First-principles data

## Sc6As3P2Se in C2/m, no. 12
r2SCAN results
remark: metallic, and in good metals electrons carry most of the heat
bulk over shear modulus: 1.43
longitudinal sound speed: 6.45 km/s
transverse sound speed: 3.88 km/s
mean sound speed: 4.29 km/s
Debye temperature: 471 K
minimum lattice thermal conductivity: 1.1 W/(m K)

## Y6Sb2Te3Se in C2/m, no. 12
r2SCAN+rVV10 results
remark: metallic, and in good metals electrons carry most of the heat
bulk over shear modulus: 1.79
longitudinal sound speed: 4.43 km/s
transverse sound speed: 2.50 km/s
mean sound speed: 2.79 km/s
Debye temperature: 272 K
minimum lattice thermal conductivity: 0.57 W/(m K)

## MoMn4Ir in F-43m, no. 216
r2SCAN results
remark: metallic, and in good metals electrons carry most of the heat
bulk over shear modulus: 1.64
longitudinal sound speed: 5.36 km/s
transverse sound speed: 3.11 km/s
mean sound speed: 3.45 km/s
Debye temperature: 440 K
minimum lattice thermal conductivity: 1.2 W/(m K)

## Y2Pd6B in R-3m, no. 166
r2SCAN results
remark: metallic, and in good metals electrons carry most of the heat
bulk over shear modulus: 3.61
longitudinal sound speed: 4.61 km/s
transverse sound speed: 2.08 km/s
mean sound speed: 2.34 km/s
Debye temperature: 276 K
minimum lattice thermal conductivity: 0.76 W/(m K)

## ZrPtAu in Cmcm, no. 63
r2SCAN results
remark: metallic, and in good metals electrons carry most of the heat
bulk over shear modulus: 2.64
longitudinal sound speed: 4.29 km/s
transverse sound speed: 2.15 km/s
mean sound speed: 2.41 km/s
Debye temperature: 274 K
minimum lattice thermal conductivity: 0.69 W/(m K)

## MnCrS4 in C2/m, no. 12
r2SCAN+rVV10 results
remark: metallic, and in good metals electrons carry most of the heat
bulk over shear modulus: 1.89
longitudinal sound speed: 4.79 km/s
transverse sound speed: 2.67 km/s
mean sound speed: 2.97 km/s
Debye temperature: 341 K
minimum lattice thermal conductivity: 0.84 W/(m K)

## YBr3 in R-3, no. 148
r2SCAN+rVV10 results
bulk over shear modulus: 1.87
longitudinal sound speed: 2.32 km/s
transverse sound speed: 1.30 km/s
mean sound speed: 1.44 km/s
Debye temperature: 132 K
minimum lattice thermal conductivity: 0.26 W/(m K)

## Zr5Al2Sn in I4/mcm, no. 140
r2SCAN results
remark: metallic, and in good metals electrons carry most of the heat
bulk over shear modulus: 1.82
longitudinal sound speed: 5.46 km/s
transverse sound speed: 3.07 km/s
mean sound speed: 3.42 km/s
Debye temperature: 366 K
minimum lattice thermal conductivity: 0.84 W/(m K)

## CaAl3(BO3)4 in R32, no. 155
r2SCAN results
bulk over shear modulus: 2.17
longitudinal sound speed: 9.55 km/s
transverse sound speed: 5.10 km/s
mean sound speed: 5.70 km/s
Debye temperature: 813 K
minimum lattice thermal conductivity: 2.5 W/(m K)

## VIr5Al4 in P4/mmm
r2SCAN results
remark: metallic, and in good metals electrons carry most of the heat
bulk over shear modulus: 1.82
longitudinal sound speed: 5.63 km/s
transverse sound speed: 3.17 km/s
mean sound speed: 3.52 km/s
Debye temperature: 440 K
minimum lattice thermal conductivity: 1.2 W/(m K)

## CaMg2Au2Ga2 in R-3m, no. 166
r2SCAN results
remark: metallic, and in good metals electrons carry most of the heat
bulk over shear modulus: 1.83
longitudinal sound speed: 3.95 km/s
transverse sound speed: 2.22 km/s
mean sound speed: 2.47 km/s
Debye temperature: 269 K
minimum lattice thermal conductivity: 0.62 W/(m K)

## NbV2W2 in R-3m, no. 166
r2SCAN results
remark: metallic, and in good metals electrons carry most of the heat
bulk over shear modulus: 4.52
longitudinal sound speed: 4.93 km/s
transverse sound speed: 2.04 km/s
mean sound speed: 2.31 km/s
Debye temperature: 277 K
minimum lattice thermal conductivity: 0.82 W/(m K)

## Ag2Au4In3 in C2/m, no. 12
r2SCAN results
remark: metallic, and in good metals electrons carry most of the heat
bulk over shear modulus: 4.84
longitudinal sound speed: 3.03 km/s
transverse sound speed: 1.22 km/s
mean sound speed: 1.38 km/s
Debye temperature: 151 K
minimum lattice thermal conductivity: 0.41 W/(m K)

## V2Ni3Rh3 in Pmmm, no. 47
r2SCAN results
remark: metallic, and in good metals electrons carry most of the heat
bulk over shear modulus: 1.94
longitudinal sound speed: 6.33 km/s
transverse sound speed: 3.50 km/s
mean sound speed: 3.90 km/s
Debye temperature: 503 K
minimum lattice thermal conductivity: 1.4 W/(m K)

## Mn3Pd12Sb in P4/mmm, no. 123
r2SCAN results
remark: metallic, and in good metals electrons carry most of the heat
bulk over shear modulus: 2.89
longitudinal sound speed: 4.72 km/s
transverse sound speed: 2.30 km/s
mean sound speed: 2.58 km/s
Debye temperature: 310 K
minimum lattice thermal conductivity: 0.84 W/(m K)

## CuVO3 in Im-3
r2SCAN results
bulk over shear modulus: 2.20
longitudinal sound speed: 8.24 km/s
transverse sound speed: 4.38 km/s
mean sound speed: 4.90 km/s
Debye temperature: 691 K
minimum lattice thermal conductivity: 2.1 W/(m K)

## GeSeS in Pmm2, no. 25
r2SCAN+rVV10 results
bulk over shear modulus: 2.19
longitudinal sound speed: 3.42 km/s
transverse sound speed: 1.82 km/s
mean sound speed: 2.04 km/s
Debye temperature: 209 K
minimum lattice thermal conductivity: 0.47 W/(m K)

## Zr4As3 in I-43d
r2SCAN results
remark: metallic, and in good metals electrons carry most of the heat
bulk over shear modulus: 2.08
longitudinal sound speed: 5.55 km/s
transverse sound speed: 3.00 km/s
mean sound speed: 3.35 km/s
Debye temperature: 371 K
minimum lattice thermal conductivity: 0.89 W/(m K)

## CsNa3U4Mo2O20 in P-1, no. 2
r2SCAN results
bulk over shear modulus: 1.82
longitudinal sound speed: 3.55 km/s
transverse sound speed: 2.00 km/s
mean sound speed: 2.23 km/s
Debye temperature: 261 K
minimum lattice thermal conductivity: 0.65 W/(m K)

## CaSnRuO6 in P-31c
r2SCAN results
remark: metallic, and in good metals electrons carry most of the heat
bulk over shear modulus: 2.24
longitudinal sound speed: 5.80 km/s
transverse sound speed: 3.07 km/s
mean sound speed: 3.43 km/s
Debye temperature: 433 K
minimum lattice thermal conductivity: 1.2 W/(m K)

## Cd3AsCl3 in Pnma, no. 62
r2SCAN+rVV10 results
bulk over shear modulus: 3.41
longitudinal sound speed: 3.32 km/s
transverse sound speed: 1.52 km/s
mean sound speed: 1.72 km/s
Debye temperature: 171 K
minimum lattice thermal conductivity: 0.40 W/(m K)

## Ti3Ta3Ir2 in R32, no. 155
r2SCAN results
remark: metallic, and in good metals electrons carry most of the heat
bulk over shear modulus: 2.35
longitudinal sound speed: 5.01 km/s
transverse sound speed: 2.61 km/s
mean sound speed: 2.92 km/s
Debye temperature: 344 K
minimum lattice thermal conductivity: 0.89 W/(m K)

## La3Ni4Ge2Si2 in Immm
r2SCAN results
remark: metallic, and in good metals electrons carry most of the heat
bulk over shear modulus: 2.68
longitudinal sound speed: 4.83 km/s
transverse sound speed: 2.41 km/s
mean sound speed: 2.70 km/s
Debye temperature: 302 K
minimum lattice thermal conductivity: 0.76 W/(m K)

## La2Au3Ga in Pmm2, no. 25
r2SCAN results
remark: metallic, and in good metals electrons carry most of the heat
bulk over shear modulus: 3.21
longitudinal sound speed: 3.26 km/s
transverse sound speed: 1.53 km/s
mean sound speed: 1.72 km/s
Debye temperature: 178 K
minimum lattice thermal conductivity: 0.42 W/(m K)

## Y2Sc2BiP in I4mm, no. 107
r2SCAN results
remark: metallic, and in good metals electrons carry most of the heat
bulk over shear modulus: 1.58
longitudinal sound speed: 4.87 km/s
transverse sound speed: 2.85 km/s
mean sound speed: 3.16 km/s
Debye temperature: 326 K
minimum lattice thermal conductivity: 0.71 W/(m K)

## Ba3HfSn2O9 in P-3m1, no. 164
r2SCAN results
bulk over shear modulus: 1.58
longitudinal sound speed: 6.31 km/s
transverse sound speed: 3.70 km/s
mean sound speed: 4.10 km/s
Debye temperature: 504 K
minimum lattice thermal conductivity: 1.3 W/(m K)

## CuZnPtO4 in Imma, no. 74
r2SCAN results
bulk over shear modulus: 3.26
longitudinal sound speed: 5.37 km/s
transverse sound speed: 2.51 km/s
mean sound speed: 2.82 km/s
Debye temperature: 377 K
minimum lattice thermal conductivity: 1.2 W/(m K)

## LiMnFeF6 in P321, no. 150
r2SCAN+U results
bulk over shear modulus: 2.12
longitudinal sound speed: 5.96 km/s
transverse sound speed: 3.21 km/s
mean sound speed: 3.58 km/s
Debye temperature: 477 K
minimum lattice thermal conductivity: 1.4 W/(m K)

## SrMgPt2Al in I-4m2, no. 119
r2SCAN results
remark: metallic, and in good metals electrons carry most of the heat
bulk over shear modulus: 2.91
longitudinal sound speed: 3.93 km/s
transverse sound speed: 1.91 km/s
mean sound speed: 2.14 km/s
Debye temperature: 233 K
minimum lattice thermal conductivity: 0.57 W/(m K)

## SrAu8Al4 in I4/mmm, no. 139
r2SCAN results
remark: metallic, and in good metals electrons carry most of the heat
bulk over shear modulus: 5.22
longitudinal sound speed: 3.32 km/s
transverse sound speed: 1.30 km/s
mean sound speed: 1.47 km/s
Debye temperature: 167 K
minimum lattice thermal conductivity: 0.48 W/(m K)

## PdSnS4 in P2/m, no. 10
r2SCAN+rVV10 results
bulk over shear modulus: 1.66
longitudinal sound speed: 3.99 km/s
transverse sound speed: 2.30 km/s
mean sound speed: 2.56 km/s
Debye temperature: 278 K
minimum lattice thermal conductivity: 0.64 W/(m K)

## Mn3Pt4Ga in I4/mmm, no. 139
r2SCAN results
remark: metallic, and in good metals electrons carry most of the heat
bulk over shear modulus: 2.28
longitudinal sound speed: 4.53 km/s
transverse sound speed: 2.38 km/s
mean sound speed: 2.66 km/s
Debye temperature: 324 K
minimum lattice thermal conductivity: 0.86 W/(m K)